DFT results

| Formula | Case | Theory | Remark | E(0/-1) - E_VBM [eV] | E_CBM - E(0/-1) [eV] | E(-1/-2) - E_VBM [eV] | E_CBM - E(-1/-2) [eV] | E(0/-2) - E_VBM [eV] | E_CBM - E(0/-2) [eV] |
|---|---|---|---|---|---|---|---|---|---|
| a-Si36.36N18.18O45.45 (at.%) | Sn_Si, arithmetic mean over sites | DFT-HSE06 | this method failed its lab check in oxides; a learned potential made the glass; HSE06 spreads holes too much in silica | 3.51 | 1.95 | 3.22 | 2.24 | 3.36 | 2.09 |